Calculations on RuCoNi2Si8 (space group P4/mmm) with mBEEF yield a conventional cell volume (12 atoms) of 157.0 Å³.
Calculations on YNiCu (space group Imma) with DFT-PBE yield a volume of the unit cell of 195.9 Å³ and a number of atoms in the cell of 12.
With r2SCAN+rVV10, we obtain for PdAlF7 (space group P21/c) a unit cell volume (36 atoms) of 404.6 Å³ and a volume per atom of 11.24 Å³.
With DFT-r2SCAN, we obtain for TbPd2Ge2 (space group I4/mmm) a volume of the conventional unit cell (Z = 2) of 183.0 Å³ and a volume per atom of 18.30 Å³.
Calculations on Cu (space group Fm-3m) with DFT-r2SCAN yield a cell volume of 45.91 Å³, a number of atoms in the cell of 4 and a volume per atom of 11.48 Å³.
Calculations on InGa2P3 (space group P63mc) with DFT-PBE yield a volume of the unit cell of 272.2 Å³ and a number of formula units Z of 2.
With DFT-r2SCAN, we obtain for BaScB12 (space group Fm-3m) a volume of the unit cell (56 atoms) of 576.8 Å³ and a volume per atom of 10.30 Å³.
With r2SCAN+rVV10, we obtain for CsTlAs (space group C2/m) a unit cell volume (12 atoms) of 446.5 Å³ and a volume per atom of 37.21 Å³.
Calculations on Hf2C (space group R-3m) with DFT-r2SCAN yield a volume of the conventional unit cell (hexagonal axes, 9 atoms) of 147.1 Å³.
Calculations on BaSn2 (space group P-3m1) with DFT-r2SCAN yield a cell volume (Z = 1) of 107.8 Å³.
With Stillinger-Weber (force field), we obtain for wurtzite CdS (space group P63mc) a cell volume of 99.33 Å³ and a number of formula units Z of 2.
With DFT-PBEsol, we obtain for CuInTe2 (space group R3m) a unit cell volume (hexagonal axes) of 353.8 Å³ and a number of formula units Z of 3.